Computed values

With bond-order (force field), we obtain for Zn5Cd2Te7 [R3m] an elastic constant C44 of 20.44 GPa, a Poisson's ratio (Hill average) of 0.327, a longitudinal speed of sound in a polycrystal of 3.479 km/s, a transverse speed of sound in a polycrystal of 1.764 km/s and an elastic Debye temperature of 191.3 K.
Calculations on Hg4Cd3STe6 [R3m] with Stillinger-Weber (force field) yield an elastic constant C44 of 16.20 GPa, a Poisson's ratio (Hill average) of 0.323, a longitudinal speed of sound in a polycrystal of 3.120 km/s, a transverse speed of sound in a polycrystal of 1.595 km/s and an elastic Debye temperature of 166.9 K.
With PET-OMat-S (machine-learned potential), we obtain for CoIn2 [I4/mcm] an elastic constant C44 of 34.28 GPa, a Poisson's ratio (Hill average) of 0.277, a longitudinal speed of sound in a polycrystal of 3.780 km/s, a transverse speed of sound in a polycrystal of 2.100 km/s and an elastic Debye temperature of 260.8 K.
With PET-OMat-S (machine-learned potential), we obtain for Pt3BaB [P4mm] an elastic constant C44 of 43.10 GPa, a Poisson's ratio (Hill average) of 0.354, a longitudinal speed of sound in a polycrystal of 3.746 km/s, a transverse speed of sound in a polycrystal of 1.782 km/s and an elastic Debye temperature of 227.8 K.
With PET-OMat-S (machine-learned potential), we obtain for HgGeSb2 [R-3m] an elastic constant C44 of 20.98 GPa, a Poisson's ratio (Hill average) of 0.375, a longitudinal speed of sound in a polycrystal of 3.004 km/s, a transverse speed of sound in a polycrystal of 1.345 km/s and an elastic Debye temperature of 152.3 K.
Calculations on InFe2Zr [P4/mmm] with MACE-MPA-0 (machine-learned potential) yield an elastic constant C44 of 67.69 GPa, a Poisson's ratio (Hill average) of 0.279, a longitudinal speed of sound in a polycrystal of 4.878 km/s, a transverse speed of sound in a polycrystal of 2.700 km/s and an elastic Debye temperature of 355.5 K.
Calculations on Ni5Mn [P-6m2] with PET-OMat-S (machine-learned potential) yield an elastic constant C44 of 60.79 GPa, a Poisson's ratio (Hill average) of 0.318, a longitudinal speed of sound in a polycrystal of 5.808 km/s, a transverse speed of sound in a polycrystal of 3.002 km/s and an elastic Debye temperature of 452.8 K.
Calculations on CuNi2Co4 [P3m1] with SevenNet-0 (machine-learned potential) yield an elastic constant C44 of 41.20 GPa and a Poisson's ratio (Hill average) of 0.335.
With DFT-PBEsol, we obtain for AlPtMn6 [Pm-3] an elastic constant C44 of 56.09 GPa, a largest spin moment on one atom of 0.548 μB, a Poisson's ratio (Hill average) of 0.355, a longitudinal speed of sound in a polycrystal of 6.057 km/s, a transverse speed of sound in a polycrystal of 2.869 km/s and an elastic Debye temperature of 426.4 K.
With PET-MAD-S 1.6+D3(BJ) (machine-learned potential), we obtain for AlAgSiSe4 [I-4] an elastic constant C44 of 30.38 GPa, a Poisson's ratio (Hill average) of 0.277, a longitudinal speed of sound in a polycrystal of 3.810 km/s, a transverse speed of sound in a polycrystal of 2.116 km/s and an elastic Debye temperature of 243.0 K.
Calculations on ordered Cs0.5K0.5GeBi [P3m1] with DFT-PBEsol yield an elastic constant C44 of 13.87 GPa, a Poisson's ratio (Hill average) of 0.261, a longitudinal speed of sound in a polycrystal of 2.753 km/s, a transverse speed of sound in a polycrystal of 1.566 km/s and an elastic Debye temperature of 157.9 K.
Calculations on PtRhCaO6 [P312] with hybrid DFT (HSE06) yield an elastic constant C44 of 42.03 GPa, a largest spin moment on one atom of 1.097 μB, a Poisson's ratio (Hill average) of 0.311, a longitudinal speed of sound in a polycrystal of 5.268 km/s, a transverse speed of sound in a polycrystal of 2.758 km/s and an elastic Debye temperature of 393.0 K.
With MACE-MPA-0 (machine-learned potential), we obtain for Hf3WSi2C6 [P3m1] an elastic constant C44 of 12.38 GPa and a Poisson's ratio (Hill average) of 0.409.
With PET-MAD-S 1.6+D3(BJ) (machine-learned potential), we obtain for AgYSr2F8 [I4/mmm] an elastic constant C44 of 34.13 GPa, a Poisson's ratio (Hill average) of 0.308, a longitudinal speed of sound in a polycrystal of 5.147 km/s, a transverse speed of sound in a polycrystal of 2.711 km/s and an elastic Debye temperature of 365.9 K.
Calculations on Mn6LuSe8 [Fm-3m] with DFT (r2SCAN) (remark: not the ground state) yield an elastic constant C44 of 7.02 GPa, a largest spin moment on one atom of 4.471 μB, a Poisson's ratio (Hill average) of 0.406, a longitudinal speed of sound in a polycrystal of 3.747 km/s, a transverse speed of sound in a polycrystal of 1.494 km/s and an elastic Debye temperature of 160.7 K.
Calculations on RuFrF6 [R-3] with DFT-PBEsol yield an elastic constant C44 of 2.80 GPa, a Poisson's ratio (Hill average) of 0.247, a longitudinal speed of sound in a polycrystal of 1.778 km/s, a transverse speed of sound in a polycrystal of 1.030 km/s and an elastic Debye temperature of 127.5 K.
Calculations on Y4InGaN2 [P-6m2] with MACE-MPA-0 (machine-learned potential) yield an elastic constant C44 of 44.94 GPa, a Poisson's ratio (Hill average) of 0.253, a longitudinal speed of sound in a polycrystal of 4.895 km/s, a transverse speed of sound in a polycrystal of 2.815 km/s and an elastic Debye temperature of 340.8 K.
Calculations on CdPb3Se4 [I4/mmm] with GFN1-xTB (tight binding) yield an elastic constant C44 of 13.85 GPa, a Poisson's ratio (Hill average) of 0.333, a longitudinal speed of sound in a polycrystal of 3.735 km/s, a transverse speed of sound in a polycrystal of 1.868 km/s and an elastic Debye temperature of 211.1 K.
Calculations on Al3CuAg [I4mm] with MACE-MPA-0 (machine-learned potential) yield an elastic constant C44 of 6.45 GPa and a Poisson's ratio (Hill average) of 0.415.
With PET-OMat-S (machine-learned potential), we obtain for Ta4V2FeRu [P4/mmm] (1 + 1 superlattice) an elastic constant C44 of 76.01 GPa, a Poisson's ratio (Hill average) of 0.332, a longitudinal speed of sound in a polycrystal of 4.864 km/s, a transverse speed of sound in a polycrystal of 2.439 km/s and an elastic Debye temperature of 327.0 K.
With PET-OMAD-S (machine-learned potential), we obtain for Ta4ZnTlC2 [P-6m2] an elastic constant C44 of 96.73 GPa, a Poisson's ratio (Hill average) of 0.286, a longitudinal speed of sound in a polycrystal of 4.478 km/s, a transverse speed of sound in a polycrystal of 2.449 km/s and an elastic Debye temperature of 331.6 K.
Calculations on Ru2CoPt4Cu [P4/mmm] with DFT (r2SCAN) (remark: doubtful) yield an elastic constant C44 of 110.0 GPa, an orbital moment of the most magnetic element of 0.077 μB, a Poisson's ratio (Hill average) of 0.319, a longitudinal speed of sound in a polycrystal of 4.636 km/s, a transverse speed of sound in a polycrystal of 2.390 km/s and an elastic Debye temperature of 329.5 K.
With PET-OMat-S+D3(BJ) (machine-learned potential), we obtain for CaMgSbI [R-3m] an elastic constant C44 of 10.18 GPa and a Poisson's ratio (Hill average) of 0.264.
Calculations on YCaAsS [R3m] with DFT-PBEsol yield an elastic constant C44 of 53.15 GPa, a Poisson's ratio (Hill average) of 0.221, a longitudinal speed of sound in a polycrystal of 5.513 km/s, a transverse speed of sound in a polycrystal of 3.301 km/s and an elastic Debye temperature of 380.4 K.